With DFT (LDA), we obtain for TaP (Cmcm) a unit cell volume of 117.0 Å³ and a number of atoms in the cell of 8.
Calculations on Zr2C (Pnma) with GAM yield a volume of the unit cell of 204.8 Å³ and a number of formula units Z of 4.
With PET-OMat-S (machine-learned potential), we obtain for NaS (Pm-3m, #221) a conventional cell volume (2 atoms) of 39.37 Å³ and a volume per atom of 19.68 Å³.
Calculations on CoPd4Ni2Ag (P4mm) with DFT-r2SCAN yield a unit cell volume of 109.9 Å³ and a number of formula units Z of 1.
Calculations on BrF2SnTl (Ima2, #46) with r²SCAN+rVV10 yield a conventional cell volume of 489.4 Å³ and a number of formula units Z of 4.
With DFT-HSE06, we obtain for BaGe2Ir (R-3m, #166) a volume of the conventional unit cell (hexagonal axes) of 274.8 Å³ and a number of formula units Z of 3.
Calculations on Cs2RbKCd4Sb4 (C2/m) with PET-OMat-S (machine-learned potential) yield a conventional cell volume of 964.2 Å³, a number of atoms in the cell of 24 and a volume per atom of 40.17 Å³.
With LAK, we obtain for P-phase NaNbO3 (Pbcm, #57) a unit cell volume (Z = 8) of 481.6 Å³.